## rhombohedral ScGaZnO₄ [R3m, #160]
SevenNet-l3i5 (machine-learned potential) results
volume of the conventional unit cell (hexagonal axes): 245.0 Å³
number of formula units Z: 3

## rhombohedral Ta₄NbC₅ [R3̄m, #166]
PET-MAD-S 1.6 (machine-learned potential) results
volume of the conventional unit cell (hexagonal axes): 334.3 Å³
number of formula units Z: 3

## cubic KBaEuWO₆ [F4̄3m, #216]
DFT-r2SCAN results
volume of the conventional unit cell: 597.6 Å³
number of atoms in the cell: 40

## rhombohedral WMo [R3̄m, #166]
DFT-PBEsol results
volume of the conventional unit cell (hexagonal axes): 372.2 Å³
number of formula units Z: 12
volume per atom: 15.51 Å³

## rhombohedral Cd₅Hg₂S₇ [R3m, #160]
DFT (LDA) results
volume of the conventional unit cell (hexagonal axes, 42 atoms): 1029 Å³
volume per atom: 24.51 Å³

## rhombohedral SiGe₃ [R3̄m, #166]
DFT-PBEsol results
volume of the conventional unit cell (hexagonal axes): 528.9 Å³
number of formula units Z: 6
volume per atom: 22.04 Å³

## rhombohedral Ga₂Al₃PN₄ [R3m, #160]
PBEsol+D3(BJ) results
volume of the conventional unit cell (hexagonal axes): 365.1 Å³
number of atoms in the cell: 30

## orthorhombic ScTi₂N₂ [Immm, #71]
DFT-PBEsol results
volume of the conventional unit cell (10 atoms): 120.7 Å³
volume per atom: 12.07 Å³